Calculated properties

## cubic LaAlO₃(110) grown on Bi₂In₄S₉(100)
r2SCAN+rVV10 with HSE06 band edges results
valence band offset E_v(LaAlO₃) − E_v(Bi₂In₄S₉): -0.137 eV
conduction band offset E_c(LaAlO₃) − E_c(Bi₂In₄S₉): 2.43 eV